Simulation summary

crystal	space group	system	functional	remark	result
ordered Hf₀.₂₅Zr₀.₇₅O₂	P1, triclinic	-	r2SCAN	doubtful	electron effective mass 1.98 mₑ
Au₃TiTe₄	P4̄3m, cubic	-	PBEsol+SOC	-	Tc (μ* = 0.10) 1.1 K; Tc (μ* = 0.16) 0.41 K
ordered Sr₀.₅Ca₀.₅N	C2/m, monoclinic	-	r2SCAN	-	stiffness coefficient c46 -6.1 GPa
VPdCuP₂	P4̄m2, tetragonal	-	r2SCAN+rVV10	-	heat of formation -0.43 eV per atom
Ce2CoRu	Pmmn	-	r2SCAN	-	unscreened plasma frequency 3.26 eV; Fermi-surface rms average of vF 3.07 ×10⁵ m/s; ρ0λ product 14.7 ×10⁻¹⁶ Ω m²; smallest intraband plasma frequency 2.59 eV; maximum Drude plasma frequency 3.88 eV; ρλ product along the best axis 10.7 ×10⁻¹⁶ Ω m²
Ag2HgGeO4	Fmm2	-	r2SCAN	has imaginary modes	most negative vibrational frequency of the lattice -34 cm⁻¹
ZrMo₃S₆Te₂	P3m1, trigonal	neutral Va_Mo (site 3 of 3), 36-atom cell, from the pure elements	MS-PBEl	doubtful: it includes the strain energy of another functional's geometry	energy of formation 3.99 eV
La₆Zn₅Ga	Cmmm, orthorhombic	-	r2SCAN	-	La 5d orbital occupancy per atom 2.6; DOS-weighted average of E − EF over occupied La 5d states -1.60 eV; La 4f orbital occupancy per atom 0.2; DOS-weighted average of E − EF over occupied La 4f states -0.95 eV; Zn 3d orbital occupancy per atom 9.9; DOS-weighted average of E − EF over occupied Zn 3d states -7.20 eV
tetragonal BaNi₂As₂	-	-	r2SCAN	-	main component Vzz of the EFG tensor at Ba -5.05 ×10²¹ V/m²; EFG asymmetry parameter η at the Ba site 0.00; size of the Ba NMR quadrupolar coupling CQ 28.8 MHz; highest Ba NQR frequency 14.4 MHz; main component Vzz of the EFG tensor at Ni 0.91 ×10²¹ V/m²; EFG asymmetry parameter η at the Ni site 0.00
Ba₂Cu₃AgO₄	C2/m, monoclinic	-	r2SCAN	-	V/N 17.0 Å3/atom
BaAg₂AuZn	Imm2, orthorhombic	-	r2SCAN	-	DOS at the Fermi level 0.49 per eV per atom
Y₂CoMn₃O₈	Pm, monoclinic	-	r2SCAN	-	heat of formation -2.57 eV per atom
Cu₂Zn₃Al	Fddd, orthorhombic	-	r2SCAN	-	ε2^inter(0.5 eV) 56; ε2^inter(0.75 eV) 35; ε2^inter(1 eV) 29; ε2^inter(1.25 eV) 38; ε2^inter(1.5 eV) 32; ε2^inter(2 eV) 24
SrFeO₂I	C2/m, monoclinic	-	r2SCAN+U shifted to the HSE06 gap	-	n (λ = 589 nm, E at 4° to c) 1.92; refractive index n at 39° from [010] (λ = 589 nm) 2.03; refractive index for 589 nm light polarised at an angle of 39° to the a-axis 2.05
Tc₃Co₄Si (114) surface	I4/mmm, tetragonal	-	r2SCAN	-	surface energy per unit area 2.29 J/m2
Cu₂AlSe₂S (001) surface	Cc, monoclinic	outermost layer Cu, subsurface CuAl	r2SCAN	-	electron work function 5.25 eV
Ag6Zn2Al3	R-3m	-	r2SCAN	-	avg. Bader charge (Ag) -0.41 e; avg. Bader charge (Zn) 0.20 e; avg. Bader charge (Al) 0.69 e
Hf₆GaPb	Fm3̄m, cubic	-	r2SCAN	-	modulus of rigidity (G) 54.1 GPa; E-modulus 140 GPa
Ga₃AlAsSb₃	P3m1, trigonal	-	PBEsol	-	Debye temperature (elastic) 269.0 K
potassium metaperiodate (KIO₄)	I4₁/a, tetragonal	p-type carriers	HSE06+SOC	The holes are so heavy that they may hop rather than move in bands, which the calculation assumes	maximum S²σ/τ at room temperature 13 ×10¹⁰ W/(m K² s); maximum S²σ/τ at 600 K 14 ×10¹⁰ W/(m K² s); maximum S²σ/τ at 900 K 15 ×10¹⁰ W/(m K² s)
PaNpZr₂N₄	P2/m, monoclinic	-	r2SCAN	-	DOS(EF) (with SOC) 0.51 per eV per atom
TmNi₃Ga₂	P6/mmm, hexagonal	-	r2SCAN	-	avg. Bader charge (Tm) 1.63 e; avg. Bader charge (Ni) -0.55 e; avg. Bader charge (Ga) 0.01 e
CaCu₂GeS₄ (100) surface	I4̄2m, tetragonal	5.8 Å film	r2SCAN+rVV10	-	calculated bandgap energy 1.43 eV
YCu₂Ge₂ (001) surface	I4/mmm, tetragonal	outermost layer a half layer of Y, subsurface Ge	r2SCAN	-	surface energy per unit area 1.53 J/m2